{"formula": "tetragonal MgYSc", "sg": "P4/nmm, tetragonal", "xc": "r²SCAN", "conventional cell volume (Z = 2) [Å³]": 161.0}
{"formula": "hexagonal PtBi2", "sg": "P63/mmc, hexagonal", "xc": "r²SCAN", "conventional cell volume (6 atoms) [Å³]": 182.9, "volume per atom [Å³]": 30.48}
{"formula": "monoclinic La2MnVS6", "sg": "P21/c, monoclinic", "xc": "r²SCAN", "conventional cell volume (20 atoms) [Å³]": 421.0}
{"formula": "hexagonal MoVB4", "sg": "P6/mmm, hexagonal", "xc": "r²SCAN+SOC", "conventional cell volume [Å³]": 49.41, "number of formula units Z": 1, "volume per atom [Å³]": 8.235}
{"formula": "rhombohedral InGaN2", "sg": "R3m, rhombohedral", "xc": "MACE-MPA-0 (machine-learned potential)", "conventional cell volume (hexagonal axes, 12 atoms) [Å³]": 166.2}
{"formula": "orthorhombic Rh2Co2NiPtAl6", "sg": "Imm2, orthorhombic", "xc": "PET-OMat-S (machine-learned potential)", "conventional cell volume (Z = 2) [Å³]": 310.2, "volume per atom [Å³]": 12.92}
{"formula": "orthorhombic CuAlTe2", "sg": "Ama2, orthorhombic", "xc": "MACE-MPA-0 (machine-learned potential)", "conventional cell volume (32 atoms) [Å³]": 903.9, "volume per atom [Å³]": 28.25}
{"formula": "tetragonal CaPbZr2O6", "sg": "I-42m, tetragonal", "xc": "MACE-MPA-0 (machine-learned potential)", "conventional cell volume [Å³]": 282.3, "number of formula units Z": 2}
{"formula": "monoclinic KMnF4", "sg": "P21/c, monoclinic", "xc": "PBEsol", "conventional cell volume [Å³]": 174.4, "number of atoms in the cell": 12, "volume per atom [Å³]": 14.53}
{"formula": "Be2Hg2SeS3", "sg": "Pm", "xc": "optPBE-vdW", "conventional cell volume [Å³]": 167.2, "number of atoms in the cell": 8}
{"formula": "L21 Fe2VSi", "xc": "r²SCAN", "conventional cell volume [Å³]": 178.4, "number of formula units Z": 4, "volume per atom [Å³]": 11.15}
{"formula": "tetragonal ZrSnO4", "sg": "I41md, tetragonal", "xc": "MACE-MPA-0+D3(BJ) (machine-learned potential)", "conventional cell volume (24 atoms) [Å³]": 308.8, "volume per atom [Å³]": 12.87}
{"formula": "YIrSi3", "sg": "I4mm", "xc": "r²SCAN", "conventional cell volume [Å³]": 170.4, "number of atoms in the cell": 10}
{"formula": "rhombohedral LiBa4YIr2O12", "sg": "R-3m, rhombohedral", "xc": "r²SCAN", "conventional cell volume (hexagonal axes, Z = 3) [Å³]": 846.6}
{"formula": "hexagonal YTlSeTe", "sg": "P-6m2, hexagonal", "xc": "LDA", "conventional cell volume (8 atoms) [Å³]": 231.9}
{"formula": "cubic Fe3Sb4O6F6", "sg": "I-43m, cubic", "xc": "PBE+U", "conventional cell volume (38 atoms) [Å³]": 594.7}
{"formula": "trigonal TlBaScBr6", "sg": "P321, trigonal", "xc": "r²SCAN+rVV10", "conventional cell volume (27 atoms) [Å³]": 850.8}
{"formula": "orthorhombic La3PtN", "sg": "Pnma, orthorhombic", "xc": "r²SCAN", "conventional cell volume [Å³]": 495.2, "number of atoms in the cell": 20}
{"formula": "trigonal ZrMo3N4", "sg": "P-3m1, trigonal", "xc": "r²SCAN+rVV10", "conventional cell volume (8 atoms) [Å³]": 83.37}
{"formula": "cubic MnNi7", "sg": "Fm-3m, cubic", "xc": "PBEsol", "conventional cell volume (Z = 4) [Å³]": 339.8}
{"formula": "CsPbSb", "sg": "P63mc", "xc": "PET-MAD-S 1.6+D3(BJ) (machine-learned potential)", "conventional cell volume (Z = 2) [Å³]": 256.1}
{"formula": "tetragonal In2GaAlN4", "sg": "I-4, tetragonal", "xc": "SevenNet-0 (machine-learned potential)", "conventional cell volume [Å³]": 214.8, "number of formula units Z": 2}
{"formula": "tetragonal KNa2VO4", "sg": "I-42m, tetragonal", "xc": "r²SCAN", "conventional cell volume (16 atoms) [Å³]": 238.7}
{"formula": "tetragonal RhAuZn2", "sg": "P4/mmm, tetragonal", "xc": "r²SCAN", "conventional cell volume (Z = 1) [Å³]": 57.24, "volume per atom [Å³]": 14.31}